First-principles data

tetragonal V2GaS4 (I4_1/amd, no. 141), +2% uniaxial strain along [110], other dimensions held
functional: hybrid DFT (HSE06)
total magnetic moment per atom: 0.00 Bohr magnetons per atom

glassy Se0.81Sb0.12Ge0.07
functional: r2SCAN+rVV10
remark: a learned potential made the glass
ion-clamped dielectric constant: 8.59
static permittivity εs: 15.0

NiAs-type AuSn, -0.75% uniaxial strain along [0001]
functional: DFT (r2SCAN)
N(E) within ~0.2 eV of EF: 0.314 states/eV per atom
average Fermi velocity: 12.07 10⁵ m/s

hexagonal CoRu7 (P-6m2, no. 187), dilute Mn impurity
functional: DFT (r2SCAN)
remark: it replaces Co; with a chemical potential of 0.0 eV for the replaced atom
solution energy relative to the elemental solute: -0.52 eV

trigonal CaScIrO6 (P-31c, no. 163), (0001) face, terminated by 3 O, with ScIr beneath and, on the other side, Ca-terminated, with 3 O beneath
functional: DFT (r2SCAN)
average surface energy of the two slab faces: 0.76 J/m2
average of the principal surface stresses (mean of both faces, tension positive): -1.9 N/m

monoclinic dilithium tartrate (P2_1/c, no. 14)
functional: r2SCAN+rVV10
electron density-of-states effective mass: 2.5 mₑ
effective density of states at the conduction band edge at 300 K: 9.8e+19 cm^-3
energy separation to the next conduction band: 0.27 eV
effective mass of a hole (m*h): 3.4 mₑ
hole DOS effective mass: 7.4 mₑ
valence-band effective DOS at 300 K: 5.1e+20 cm^-3

orthorhombic TlRa2Cu2CmO7 (Pmm2, no. 25)
functional: r2SCAN shifted to the HSE06 gap
refractive index for 589 nm light polarised parallel to the a-axis: 2.73
refractive index along the b axis at 589 nm: 2.24
refractive index nc at 589 nm: 2.73

monoclinic CrUF6 (C2/m, no. 12)
functional: r2SCAN+U
mean net atomic charge of Cr from Bader analysis: 1.70 e
mean net atomic charge of U from Bader analysis: 2.84 e
mean net atomic charge of F from Bader analysis: -0.76 e